MnLiP (space group P4/nmm, tetragonal) by r2SCAN+rVV10 => unit cell volume (6 atoms) 83.16 Å³
Al2In3N3P2 (space group Cm, monoclinic) by HSE06 hybrid DFT => unit-cell volume 332.0 Å³, number of formula units Z 2, volume per atom 16.60 Å³
WSnCu6Se8 (space group F-43m, cubic) by r2SCAN meta-GGA => cell volume 1441 Å³, number of atoms in the cell 64
LiNi2AtO6 (space group R3) by r2SCAN+U => unit cell volume (hexagonal axes) 330.3 Å³, number of formula units Z 3